Simulation summary

Within r2SCAN, LuO9P3 in Cc, no. 9 is found to have a total magnetic moment of 0.00 μB/formula unit.
Within MS-PBEl, MnN2Sc6Zn in R32, no. 155 (remark: another spin order may be lower) is found to have a total spin moment per formula unit of 4.34 μB.